* Sr3MoO6 (C2/m), n-type conduction: HSE06 with spin–orbit coupling highest power factor over relaxation time (300 K) 15 ×10¹⁰ W/(m K² s), highest power factor over relaxation time (600 K) 34 ×10¹⁰ W/(m K² s), highest power factor over relaxation time (900 K) 44 ×10¹⁰ W/(m K² s)
* Sr3AlSb3 (Cmce), electrons: r²SCAN with spin–orbit coupling (remark: The undoped crystal's own electrons and holes change the coefficient by 10 μV/K or more up to 10¹⁹ per cm³ at 900 K, and the second set's often at heavier doping and lower temperature too. Those values hang on the gap, and on giving electrons and holes the same relaxation time. r2SCAN usually makes a gap too narrow. HSE06 gives these bands a gap of 0.83 eV) highest power factor over relaxation time (600 K) 14 ×10¹⁰ W/(m K² s), highest power factor over relaxation time (900 K) 22 ×10¹⁰ W/(m K² s)
* Ca11Al14O32 (C2), hole-type charge carriers: r²SCAN with spin–orbit coupling (remark: The holes are so heavy that they may hop rather than move in bands, which the calculation assumes) highest power factor over relaxation time (300 K) 0.19 ×10¹⁰ W/(m K² s), highest power factor over relaxation time (600 K) 0.13 ×10¹⁰ W/(m K² s), highest power factor over relaxation time (900 K) 0.21 ×10¹⁰ W/(m K² s)
* double perovskite barium magnesium tungstate (Fm-3m), n-type conduction: r²SCAN with spin–orbit coupling highest power factor over relaxation time (300 K) 18 ×10¹⁰ W/(m K² s), highest power factor over relaxation time (600 K) 40 ×10¹⁰ W/(m K² s), highest power factor over relaxation time (900 K) 49 ×10¹⁰ W/(m K² s)
* YBi2O4Br (P4/mmm), holes: HSE06 with spin–orbit coupling highest power factor over relaxation time (with a coefficient of at least 100 microvolt per K, 300 K) 10 ×10¹⁰ W/(m K² s)
* ordered Ga0.875Al0.125As (F-43m), n-type conduction: HSE06 with spin–orbit coupling highest power factor over relaxation time (with a coefficient of at least 100 microvolt per K, 300 K) 1.1 ×10¹⁰ W/(m K² s), highest power factor over relaxation time (with a coefficient of at least 100 microvolt per K, 600 K) 27 ×10¹⁰ W/(m K² s)
* Ca2GaGeN (P2_1/m), n-type conduction: HSE06 with spin–orbit coupling highest power factor over relaxation time (300 K) 13 ×10¹⁰ W/(m K² s), highest power factor over relaxation time (600 K) 30 ×10¹⁰ W/(m K² s), highest power factor over relaxation time (900 K) 45 ×10¹⁰ W/(m K² s)
* TmPdAs (Pnma), electrons: r²SCAN with spin–orbit coupling (remark: The undoped crystal's own electrons and holes change the coefficient by 10 μV/K or more up to 10¹⁹ per cm³ at 300 K, up to 10²⁰ at 600 K and up to 10²⁰ at 900 K, and the second set's often at heavier doping and lower temperature too. Those values hang on the gap, and on giving electrons and holes the same relaxation time. r2SCAN usually makes a gap too narrow. In the DFT code and without spin-orbit coupling, HSE06 gives these bands no gap) highest power factor over relaxation time (with a coefficient of at least 100 microvolt per K, 300 K) 14 ×10¹⁰ W/(m K² s)